DFT results

r2SCAN+D3(BJ) run on C₁₂H₄F₄Cl₂O₂ in P-1 finished: unit cell volume (Z = 1) = 296.3 Å³, volume per atom = 12.34 Å³
DFT (PBE) run on VMnNa₂O₄ in Pc finished: unit cell volume (Z = 2) = 229.0 Å³
AM05 run on Al₃InAs₂P₂ in P3m1 finished: unit cell volume (8 atoms) = 183.6 Å³, volume per atom = 22.95 Å³
r2SCAN+rVV10 run on ZnPd₂RuSc₄ in R-3m finished: cell volume (hexagonal axes, 24 atoms) = 417.6 Å³, volume per atom = 17.40 Å³
r2SCAN meta-GGA run on Cd₃Se₂S in Cc finished: unit cell volume = 663.3 Å³, number of formula units Z = 4, volume per atom = 27.64 Å³
r2SCAN meta-GGA run on TaNiPt2 in I4/mmm finished: unit cell volume = 115.8 Å³, number of atoms in the cell = 8, volume per atom = 14.47 Å³
rev-vdW-DF2 run on Sc₂PbBr₈ in P2 finished: conventional cell volume = 351.4 Å³, number of formula units Z = 1, volume per atom = 31.95 Å³
r2SCAN+rVV10 run on Tl₄OF₂ in I-42d finished: unit cell volume = 653.8 Å³, number of formula units Z = 4, volume per atom = 23.35 Å³